NbRhTe2 (P21/c) by r2SCAN+rVV10 => number of 5p electrons per tellurium atom in filled states 4.1, centroid of the occupied Te 5p PDOS (EF = 0) -3.38 eV
a-Cu₃La by r²SCAN (remark: a learned potential made the glass; this method failed its lab check) => total thermal conductivity at 600 K 11.3 W m-1 K-1
Ti₅Ga₁₁ intermetallic (No. 99) by r2SCAN+D3(BJ) => density of states within about 0.4 eV of the Fermi energy 0.365 states/eV per atom
RhAs (Pnma) by WC => density of states within about 0.2 eV of the Fermi energy 0.490 states/eV per atom
TaMoCN (No. 31), at the lattice parameters of TaNbCN by mBEEF => calculated Eg 0.0 eV
Ti₂Ni₃Pt₃ intermetallic (No. 47) by r²SCAN => DOS at EF with SOC 0.18 per eV per atom, cohesive energy Ec including the spin-orbit interaction 5.54 eV atom⁻¹
titanium tin oxide Ti₃SnO₈ (No. 71) by an optimally tuned hybrid with spin-orbit coupling => calculated Eg 3.5 eV
cerium plutonium hydride CePu₂H₈ (No. 71) by r²SCAN => net magnetic moment μ 0.0 Bohr magnetons per atom
4H-SiC, complex of a P substitutional on C and a S substitutional on C (P_C–S_C) by r²SCAN => trap level Et − Ev (3+/2+) 1.67 eV, trap level Et − Ev (2+/+) 1.98 eV, trap level Et − Ev (+/0) 2.57 eV
chromium hafnium zirconium nitride Cr₂HfZrN₄ (No. 160), C substitutional on N (C_N) (site 4 of 8), dopant: C, 12.5% by TM => density of states within about 0.4 eV of the Fermi energy 0.320 states/eV per atom, spin polarisation in the vicinity of the Fermi level -10.37 %, total spin moment per cell 7.974 μ_B, largest atomic spin magnetic moment 2.201 μ_B
In₄SeS₃ (No. 31) by r2SCAN and r2SCAN+rVV10 => static εr 12
calcium copper antimonide CaCuSb₂ (No. 129) by r²SCAN => number of 3d electrons per copper atom in filled states 9.8, centroid of the occupied Cu 3d PDOS (EF = 0) -3.18 eV, number of 5s electrons per antimony atom in filled states 1.8, centroid of the occupied Sb 5s PDOS (EF = 0) -9.25 eV, number of 5p electrons per antimony atom in filled states 4.0, centroid of the occupied Sb 5p PDOS (EF = 0) -2.66 eV
Cs₄Fe₃AuAl₃H₁₈ (No. 10) by the Bethe-Salpeter equation (on r2SCAN's bands) => Eb^BSE (lowest singlet exciton) 1.365 eV, exciton singlet–triplet splitting 436.8 meV, splitting between the lowest singlet and the first non-dark singlet 888 meV
hafnium osmium phosphide HfOsP (No. 189) by r²SCAN => zz component of the Hf electric-field-gradient tensor in its principal axis system -12.9 ×10²¹ V/m², Hf NQCC (absolute value) 1051 MHz, highest nuclear quadrupole resonance frequency of hafnium 219 MHz
zirconium niobium phosphide ZrNbP (No. 139) by PET-OMat-S (machine-learned potential) => wavenumber of the lowest-lying optical phonon at the Brillouin zone centre (negative if imaginary) 127.4 cm^-1
L21 Co₂TiSn by r²SCAN => rms vibrational amplitude of cobalt along a single axis at T = 298 K 0.069 angstrom, rms vibrational amplitude of titanium along a single axis at T = 298 K 0.063 angstrom, rms vibrational amplitude of tin along a single axis at T = 298 K 0.062 angstrom
InGaSTe (No. 187), Bi substitutional on Te (Bi_Te), 1 of 8 replaced by r2SCAN+D3(BJ) => ΔE_sub 1.2 eV
manganese gallium silicide Mn₅Ga₂Si (No. 139) by r²SCAN => mass density 7.17 g cm⁻³, energy relative to competing phases 48 meV atom⁻¹, E_coh 3.53 eV atom⁻¹, electronic density of states at the Fermi level N(EF) 0.44 per eV per atom
lanthanum platinum boride LaPt₂B (No. 180), (0001)-oriented surface, LaPt₂ termination above B and, on the other side, B termination above LaPt₂ by r²SCAN => average surface energy 1.43 J/m², mean direction-averaged surface stress (tensile positive) 0.5 N/m
sodium aluminum chromium oxide NaAlCr₄O₈ (No. 216) by r2SCAN+U => formation energy from the elements -2.5 eV atom⁻¹
BaCdSe2O6 (R-3) by GGA-PBEsol => formation energy from the elements -1.5 eV atom⁻¹
silver zinc chloride AgZnCl₃ (No. 15) by r2SCAN+rVV10 => energy spacing of the two uppermost valence bands 0.00 eV
radium bismuth niobium oxide Ra₂BiNbO₆ (No. 148) by r2SCAN + SOC => spin-orbit-induced spin splitting in the valence band 0.00 meV, valence-band spin-splitting coefficient α 0.00 eV Å, conduction-electron spin splitting 0.00 meV, spin-splitting coefficient α for conduction electrons 0.00 eV Å
Bi₃O₃(AsO₄) (No. 160), electrons by HSE06 + SOC => thermopower at 600 K for a doping level of 1e+18 cm⁻³ -693 μV K⁻¹, thermopower at 600 K for a doping level of 1e+19 cm⁻³ -495 μV K⁻¹, thermopower at 600 K for a doping level of 1e+20 cm⁻³ -298 μV K⁻¹, thermopower at 600 K for a doping level of 1e+21 cm⁻³ -110 μV K⁻¹
EuAcCl4 (C2/c) by r2SCAN+rVV10 => first-neighbor distance r(Eu–Cl) 2.99 angstrom, first-neighbor distance r(Ac–Cl) 3.03 angstrom
C₁₁H₁₆O₂S₅ (No. 4) by r2SCAN+rVV10 => mean C Bader volume 8.7 Å3, mean H Bader volume 6.2 Å3, mean O Bader volume 12.2 Å3, mean S Bader volume 27.1 Å3
RuSbP (No. 31) by r2SCAN + SOC (remark: The undoped crystal's own electrons and holes change the coefficient by 10 μV/K or more up to 10¹⁸ per cm³ at 300 K, up to 10²⁰ at 600 K and up to 10²⁰ at 900 K, and the second set's often at heavier doping and lower temperature too. Those values hang on the gap, and on giving electrons and holes the same relaxation time. r2SCAN usually makes a gap too narrow. HSE06 gives these bands a gap of 0.61 eV) => σaa/τ at zero doping and T = 300 K 0.023 ×10¹⁸ per Ω m s, σaa/τ at zero doping and T = 600 K 0.65 ×10¹⁸ per Ω m s, σaa/τ at zero doping and T = 900 K 2.9 ×10¹⁸ per Ω m s, conductivity-to-relaxation-time ratio (undoped, b direction, 300 K) 0.042 ×10¹⁸ per Ω m s, conductivity-to-relaxation-time ratio (undoped, b direction, 600 K) 1.0 ×10¹⁸ per Ω m s, conductivity-to-relaxation-time ratio (undoped, b direction, 900 K) 3.8 ×10¹⁸ per Ω m s
TlCd₃(CO₃)₄ (No. 155) by r²SCAN => magnitude of ms(Tl) with SOC 0.20 μ_B
strontium calcium magnesium oxide Sr₈Ca₁₈MgO₂₇ (No. 166) by r²SCAN => formation energy from the elements -3.1 eV atom⁻¹
Na₂GeO₃ (No. 36) by r2SCAN+rVV10 => formation energy from the elements -2.0 eV atom⁻¹
NH₄La(SO₄)₂ (No. 11) by r²SCAN => mean Bader effective charge QB of N -1.14 e, mean Bader effective charge QB of H 0.51 e, mean Bader effective charge QB of La 2.37 e, mean Bader effective charge QB of S 4.10 e, mean Bader effective charge QB of O -1.43 e
rubidium lutetium manganese sulfide RbLuMnS₃ (No. 63) by r²SCAN => mean local plus induced spin moment per Mn atom 4.87 μ_B